monoclinic Ca2Ni3O8 (#12), face: (1 0 0) by r2SCAN, with faces that a learned potential relaxed and DFT didn't → formation energy of a 5 nm nanoparticle from MLIP-relaxed slabs (no DFT relaxation) -1.584 eV per atom
perovskite scandium chromite by r2SCAN, with faces that a learned potential relaxed and DFT didn't → formation energy of a 5 nm nanoparticle from MLIP-relaxed slabs (no DFT relaxation) -2.971 eV per atom
AlTi4N4 (I4/m), face: (0 0 1) by r2SCAN, with faces that a learned potential relaxed and DFT didn't → formation energy of a 5 nm nanoparticle from MLIP-relaxed slabs (no DFT relaxation) -1.401 eV per atom